Calculated properties

a learned potential, harmonic, at constant volume, on a structure that the potential relaxed and DFT didn't gives GeN2S2O8F6 [P-1] a harmonic heat capacity at 298 K by a learned potential of 332 J/(mol K). PBEsol gives BC8 Si a lowest optical phonon at the zone centre (negative if imaginary) of 148.6 cm⁻¹, a heat capacity at constant pressure at 300 K of 20.52 J/(mol K) and an entropy at 298.15 K of 21.88 J/(mol K). When Si (cubic, Fd-3m) is measured, the heat capacity is 20 J/(mol K) (single crystal). When Si (diamond, Fd-3m) is measured, the standard entropy is 18.8 J/(mol K) (298 K). r²SCAN+rVV10 predicts that a-ZnAlSiSnOx (Zn:Al:Si:Sn = 57:18:18:7) (remark: a learned potential made the glass) has a vibrational entropy at 300 K of 2.31 k_B per atom and a zero-point energy of 75.4 meV/atom. r2SCAN predicts that monoclinic TbNbO₄ has a vibrational entropy (50 K) of 7.2 J/(mol K), a vibrational entropy (100 K) of 30.0 J/(mol K), a vibrational entropy (200 K) of 78.0 J/(mol K), a vibrational entropy (298 K) of 118.8 J/(mol K), a vibrational entropy (600 K) of 208.2 J/(mol K) and a vibrational entropy (1000 K) of 280.8 J/(mol K). PBEsol+DMFT predicts that HfZrVS₆ [R3] has an electronic heat capacity coefficient γ of 50.256 mJ/(mol K²). r2SCAN gives Ca₃MoN₃ [Cmcm] a vibrational entropy (50 K) of 7.0 J/(mol K), a vibrational entropy (100 K) of 35.0 J/(mol K), a vibrational entropy (200 K) of 100.8 J/(mol K), a vibrational entropy (298 K) of 154.7 J/(mol K), a vibrational entropy (600 K) of 264.6 J/(mol K) and a vibrational entropy (1000 K) of 350.7 J/(mol K). r2SCAN predicts that Y2PtAg3 [Pmm2] has an energy above hull of 127 meV/atom, a cohesive energy of 4.25 eV/atom, a states at Fermi level of 0.63 per eV per atom, an unenhanced Sommerfeld coefficient of 8.82 mJ/(mol K²), a density of 8.89 g/cm³ and a formation energy with spin-orbit coupling of -0.489 eV/atom. PBEsol+DMFT gives TiIrGe [P-6m2] an electronic heat capacity coefficient γ of 5.388 mJ/(mol K²). r²SCAN, harmonic gives Ra₂Si [Pnma] a ratio of the lowest phonon gap's upper edge to its lower (1 if there is no gap) by r2SCAN of 1.68, a zero-point energy by r2SCAN of 16.5 meV per atom and a vibrational entropy at 298 K by r2SCAN of 155.4 J/(mol K). PBEsol+DMFT gives SrIrRhB₂ [F222] (1 + 1 superlattice) an electronic heat capacity coefficient γ of 2.435 mJ/(mol K²). r2SCAN predicts that YMnPt₆ [P4/mmm] has an energy above hull of 24 meV/atom, a cohesive energy of 5.94 eV/atom, a states at Fermi level of 0.83 per eV per atom, an unenhanced Sommerfeld coefficient of 15.60 mJ/(mol K²), a density of 16.93 g/cm³ and a formation energy with spin-orbit coupling of -0.725 eV/atom. r²SCAN+rVV10 gives In₃GaBi₄ [P-43m] an energy above hull of 85 meV/atom, a cohesive energy of 2.59 eV/atom, a states at Fermi level of 0.55 per eV per atom, an unenhanced Sommerfeld coefficient of 10.48 mJ/(mol K²), a density of 8.02 g/cm³ and a formation energy with spin-orbit coupling of 0.055 eV/atom. r2SCAN predicts that ScGa(BO₃)₂ [R-3] has an isochoric heat capacity (50 K) of 10 J/(mol K), an isochoric heat capacity (100 K) of 47 J/(mol K), an isochoric heat capacity (200 K) of 113 J/(mol K), an isochoric heat capacity (298 K) of 153 J/(mol K), an isochoric heat capacity (600 K) of 210 J/(mol K) and an isochoric heat capacity (1000 K) of 233 J/(mol K). r2SCAN predicts that Zr₅In [P-62m] has an energy above hull of 64 meV/atom, a cohesive energy of 5.28 eV/atom, a states at Fermi level of 0.72 per eV per atom, an unenhanced Sommerfeld coefficient of 10.14 mJ/(mol K²) and a density of 6.86 g/cm³. PBEsol predicts that antifluorite Sr₂Si has a lowest optical phonon at the zone centre (negative if imaginary) of 119.9 cm⁻¹, a mean linear thermal expansion coefficient at 300 K of 14.32 10⁻⁶/K, a mean Grüneisen parameter at 300 K of 1.195, a heat capacity at constant pressure at 300 K of 73.35 J/(mol K) and an entropy at 298.15 K of 121.77 J/(mol K). r2SCAN gives Mg5Hg3 [P63/mcm] an energy above hull of 0.0 meV/atom, a cohesive energy of 1.47 eV/atom, a states at Fermi level of 0.26 per eV per atom, an unenhanced Sommerfeld coefficient of 4.96 mJ/(mol K²), a density of 6.96 g/cm³ and a formation energy with spin-orbit coupling of -0.281 eV/atom. In the lab, it shows a formation enthalpy of -217 kJ/mol for Mg5Hg3 (298 K, Knudsen effusion mass spectrometry).